First-principles data

compound; space group; functional; magnetic moment [μB/atom]
manganese iron cyclotetraphosphate; C2/c, no. 15; r2SCAN+U; 0.00
Au2RuO3; Pm; r2SCAN meta-GGA; 0.01